Calculated properties

monoclinic OsSbSe [P21/c, no. 14] | r2SCAN with spin–orbit coupling (remark: The undoped crystal's own electrons and holes change the coefficient by 10 μV/K or more up to 10¹⁸ per cm³ at 900 K, and the second set's often at heavier doping and lower temperature too. Those values hang on the gap, and on giving electrons and holes the same relaxation time. r2SCAN usually makes a gap too narrow. HSE06 gives these bands a gap of 1.63 eV) | undoped electrical conductivity over relaxation time along the best-conducting direction at 600 K: 0.00029 ×10¹⁸ per Ω m s | undoped electrical conductivity over relaxation time along the best-conducting direction at 900 K: 0.021 ×10¹⁸ per Ω m s | σ2/τ (undoped, 600 K): 0.00026 ×10¹⁸ per Ω m s | σ2/τ (undoped, 900 K): 0.018 ×10¹⁸ per Ω m s | undoped σ/τ along the least conducting axis at 600 K: 0.00015 ×10¹⁸ per Ω m s | undoped σ/τ along the least conducting axis at 900 K: 0.010 ×10¹⁸ per Ω m s
tetragonal TlPN2 [I-42d, no. 122] | r2SCAN | volume: 13 A^3/atom
orthorhombic Ti4Ru3Ir [Pmmm, no. 47] | r2SCAN | lightness in the CIE L*a*b* color space: 80 | redness (a*): 2 | CIELAB b*: -3 | C*: 4
hexagonal CuTaS2 [P63mc, no. 186] | r2SCAN | main component Vzz of the EFG tensor at Cu: -5.16 ×10²¹ V/m² | asymmetry parameter η of the Cu EFG tensor: 0.00 | Cu quadrupolar coupling constant CQ (absolute value): 27.4 MHz | highest nuclear quadrupole resonance frequency of copper: 13.7 MHz | main component Vzz of the EFG tensor at Ta: -6.37 ×10²¹ V/m² | asymmetry parameter η of the Ta EFG tensor: 0.00
rhombohedral GdCuSTe [R-3m, no. 166], uniaxially strained by +0.5% along [0001] | HSE06 | highest spin magnetic moment among all atomic sites: 6.870 μB
AgCuF6 [R-3], (11-20) surface, 7.9 Å film | r2SCAN | magnetic moment per atom: 0.0 μB per atom
tetragonal Hf5MnCo4 [P4/mmm, no. 123] | r2SCAN | main component Vzz of the EFG tensor at Mn: 1.73 ×10²¹ V/m² | asymmetry parameter η of the Mn EFG tensor: 0.00 | Mn quadrupolar coupling constant CQ (absolute value): 13.8 MHz | highest nuclear quadrupole resonance frequency of manganese: 4.15 MHz
hexagonal BaCa2Y6O12 [P-6, no. 174], temp. 600 K | r2SCAN | frequency at 50% cumulative lattice thermal conductivity for 100 nm grains: 82 cm^-1 | frequency at 90% cumulative lattice thermal conductivity for 100 nm grains: 234 cm^-1
monoclinic CsMgVBr6 [C2, no. 5] | r2SCAN+U+rVV10 | effective mass of holes at 4° to the a-axis: 9.9 m_e | hole mass along the b-axis: 10 m_e | mh at 4° to the (001) plane normal: 50 m_e
cubic SrNi3Pd4O12 [Im-3, no. 204] | r2SCAN+U (remark: has imaginary modes; may be too low, without LO-TO splitting) | maximum phonon frequency: 616 cm^-1
monoclinic Cu2CdSiSeS3 [Cm, no. 8], V(Se) | HSE06 | (2+/0) defect level above the top of the valence band: 0.33 eV | (2+/0) defect level below the bottom of the conduction band: 1.76 eV | acceptor ionization energy (0/1-): 1.92 eV | (0/1-) defect level below the bottom of the conduction band: 0.17 eV
1T-tantalum(IV) sulfide | r2SCAN | hyperbolic bandwidth: 0.31 eV | C*: 23 | CIELAB L*: 71 | a* (redness/greenness): -3 | CIE b*: 22 | smallest principal value of ħω_p: 2.07 eV
rhombohedral Ba2AuSi [R3m, no. 160] | r2SCAN+rVV10 | energy above the hull (EAH): 94 meV/atom | cohesive energy: 3.83 eV per atom | density ρ: 5.38 g cm⁻³ | ΔEf with SOC: -0.578 eV per atom
PbCoS2 [P4/nmm] | r2SCAN | near-Fermi-level density of states (DOS, window half-width ≈ 0.2 eV): 0.379 states/eV per atom | spin polarization P close to the Fermi level: -35.48 % | highest spin magnetic moment among all atomic sites: 1.540 μB
GeSbTe3 [R3m], -1.6% uniaxial strain along [1-100] | r2SCAN | near-Fermi-level density of states (DOS, window half-width ≈ 0.2 eV): 0.446 states/eV per atom
cubic zinc telluride [F-43m, no. 216], P(Te)-Al(Zn) complex | HSE06 | total magnetic moment in charge state 0: 0 μB